Calculated properties

crystal  symmetry  functional  computed band gap [eV]
monoclinic IrBS3  #12  HSE06  0.7